First-principles data

## Ru₂Pt₃ [#166]
r²SCAN results
cell volume (hexagonal axes): 219.6 Å³
number of formula units Z: 3

## ordered Al₀.₆Ga₀.₄P₀.₂As₀.₈ [#44]
PBEsol+D3 results
unit cell volume (20 atoms): 446.7 Å³

## Sc3Ag4Al4 [Immm]
r²SCAN results
unit cell volume (22 atoms): 403.9 Å³
volume per atom: 18.36 Å³

## LaOsH9 [P-6m2]
r²SCAN results
volume of the unit cell: 87.34 Å³
number of formula units Z: 1

## BeAg2GeS4 [I-42m]
vdW-DF3-opt2 results
volume of the conventional unit cell: 312.5 Å³
number of atoms in the cell: 16

## W [Im-3m]
rev-vdW-DF2 results
volume of the conventional unit cell: 31.64 Å³
number of atoms in the cell: 2
volume per atom: 15.82 Å³

## Pt₂Ag₃Au₃ [#69]
PET-OMAD-S (machine-learned potential) results
unit cell volume: 518.6 Å³
number of atoms in the cell: 32

## In₄As₃Sb [#25]
GGA-PBE results
unit cell volume: 248.6 Å³
number of formula units Z: 1

## HfCoPt₂ [#123]
r²SCAN results
volume of the unit cell (Z = 1): 60.56 Å³

## Cs₃Cu₃P₂ [#166]
r²SCAN+rVV10 results
unit cell volume (hexagonal axes): 670.1 Å³
number of formula units Z: 3

## Ag₇Zn₅In [#44]
r²SCAN results
volume of the conventional unit cell (Z = 2): 436.5 Å³
volume per atom: 16.79 Å³

## NbMoSe₄ [#187]
GFN1-xTB (tight binding) results
unit cell volume (6 atoms): 112.7 Å³
volume per atom: 18.79 Å³

## Ru₄AuAl₅ [#123]
GGA-PBEsol results
volume of the conventional unit cell (Z = 1): 137.1 Å³
volume per atom: 13.71 Å³

## TiCoTe₄ [#10]
rVV10 results
unit-cell volume: 157.3 Å³
number of formula units Z: 1

## Sb3GaN4 [P3m1]
GGA-PBEsol results
unit cell volume: 144.1 Å³
number of formula units Z: 1

## Nb₃N₂ [#162]
r²SCAN results
conventional cell volume (Z = 16): 992.8 Å³
volume per atom: 12.41 Å³

## HfCu3 [Pm-3m]
PET-OMat-S (machine-learned potential) results
unit-cell volume: 58.98 Å³
number of atoms in the cell: 4

## LuV2 [P6/mmm]
PBEsol+U results
cell volume: 51.56 Å³
number of formula units Z: 1

## Al₃B₂As₅ [#44]
r²SCAN results
volume of the unit cell: 379.0 Å³
number of formula units Z: 2
volume per atom: 18.95 Å³

## fluorite-type barium bromide
r²SCAN+D3(BJ) results
unit cell volume (Z = 4): 452.7 Å³
volume per atom: 37.73 Å³

## K2NaAlF6 [Fm-3m]
r²SCAN results
cell volume V: 528.4 Å³
number of formula units Z: 4

## SbInO₃ [#62]
r²SCAN results
unit cell volume: 269.4 Å³
number of atoms in the cell: 20

## Ra₂AuP [#225]
HSE results
cell volume: 528.8 Å³
number of atoms in the cell: 16
volume per atom: 33.05 Å³

## barium zincate [#152]
r²SCANh results
cell volume: 200.5 Å³
number of formula units Z: 3

## CoCu3 [R-3m]
GGA-PBE results
unit cell volume (hexagonal axes, 12 atoms): 139.6 Å³
volume per atom: 11.64 Å³

## Ba₂Mn₂Bi₂O [#194]
r²SCAN results
remark: not the ground state
volume of the conventional unit cell: 408.7 Å³
number of atoms in the cell: 14

## Li4B2O5 [C2/c]
r²SCAN results
volume of the conventional unit cell (Z = 4): 387.6 Å³

## wurtzite cadmium telluride [#186]
Stillinger-Weber (force field) results
conventional cell volume: 136.0 Å³
number of formula units Z: 2
volume per atom: 33.99 Å³

## HfNbO₄ [#141]
PET-OMAD-S (machine-learned potential) results
conventional cell volume (Z = 4): 248.1 Å³
volume per atom: 10.34 Å³

## Sr₂ScNbO₆ [#87]
r²SCAN results
conventional cell volume: 261.8 Å³
number of formula units Z: 2

## TiCoCu₂ [#59]
r²SCAN results
volume of the unit cell (Z = 2): 96.72 Å³

## K₄RuO₄ [#87]
r²SCAN results
cell volume V (18 atoms): 337.9 Å³